First-principles data

formula & space group & functional & result \\
\hline
orthorhombic V$_6$NiPt$_3$ & Amm2, orthorhombic & PBEsol & cell volume V 265.7 Å³; number of formula units Z 2 \\
monoclinic Cs$_2$RbErO$_3$ & C2/m, monoclinic & r2SCAN+rVV10 & unit cell volume 696.1 Å³; number of formula units Z 4 \\
hexagonal Hf$_2$GeN & P6$_3$/mmc, hexagonal & HSE06 & volume of the unit cell (8 atoms) 121.4 Å³ \\
Ca2CrSbO6 & P21/c & r2SCAN+U & cell volume 229.4 Å³; number of formula units Z 2 \\